First-principles data

| Compound | Space group | Functional | Formation energy relative to the convex hull [meV atom⁻¹] | Atomisation energy per atom [eV/atom] | Electronic DOS g(E$_{F}$) [per eV per atom] | Unrenormalised electronic heat capacity coefficient [mJ/(mol K²)] | Density [g/cm^3] | ΔH$_{f}$ (incl. SOC) [eV/atom] |
|---|---|---|---|---|---|---|---|---|
| Ta$_{2}$Fe$_{6}$B | I4/mmm, tetragonal | r2SCAN | 304 | 5.49 | 0.72 | 15.21 | 10.98 | 0.073 |